When Au3In with 5/18 substitution of Au atoms by Pd and 1/6 substitution of In atoms by Sn is calculated with r²SCAN, the ΔV/V on formation from the elements is -8.11 %, the Δ_fH is -0.267 eV/atom and the E_hull (compound itself excluded from the hull) is -0.00033 eV/atom. When stoichiometric Pd2Zn is calculated with r²SCAN, the ΔV/V on formation from the elements is -2.96 %, the Δ_fH is -141.60 kJ/mol, the E_hull (compound itself excluded from the hull) is -25.32 kJ/mol, the elastic modulus (E) is 145.400 GPa, the K is 165.1 GPa and the shear modulus G is 53.7 GPa.